Task: estimate the r2SCAN+U result for AgFe₃(CO₃)₄ (space group R32, rhombohedral).
Answer: largest spin magnetic moment in an atom-centered sphere 3.68 Bohr magnetons

Task: estimate the DFT-r2SCAN result for Fe₂NiIr (space group Cmmm, orthorhombic).
Answer: largest spin magnetic moment in an atom-centered sphere 3.16 Bohr magnetons and energy of the lowest competing magnetic order relative to the lowest altermagnetic order -240 meV per magnetic atom

Task: estimate the DFT-r2SCAN result for La₂Co₂Sn (space group C2/c, monoclinic).
Answer: largest spin magnetic moment in an atom-centered sphere 1.60 Bohr magnetons, mean spin-splitting energy over the uppermost 1 eV of the occupied bands 0.081 eV, average spin splitting in the lowest 1 eV of unoccupied states 0.12 eV, maximum current spin polarization 18 % and energy of the lowest competing magnetic order relative to the lowest altermagnetic order 18 meV per magnetic atom

Task: estimate the DFT-r2SCAN result for Gd3Ni5Al19 (space group Cmcm).
Answer: largest spin magnetic moment in an atom-centered sphere 7.15 Bohr magnetons

Q: What does DFT-r2SCAN give for L12 CrPd₃ (space group Pm3̄m, cubic)?
A: The largest spin magnetic moment in an atom-centered sphere is 3.43 Bohr magnetons.

Task: estimate the r2SCAN+U+rVV10 result for MnSO₄·4H₂O (space group P2₁/c, monoclinic).
Answer: largest spin magnetic moment in an atom-centered sphere 4.28 Bohr magnetons and energy of the lowest competing magnetic order relative to the lowest altermagnetic order -0.1 meV per magnetic atom

Q: What does r2SCAN+rVV10 give for AgHgUBr₆ (space group P3̄1c, trigonal)?
A: The largest spin magnetic moment in an atom-centered sphere is 2.55 Bohr magnetons.

Q: What does DFT-r2SCAN give for Ag₂NiCr₂Se₆ (space group C2/m, monoclinic)?
A: The largest spin magnetic moment in an atom-centered sphere is 2.91 Bohr magnetons.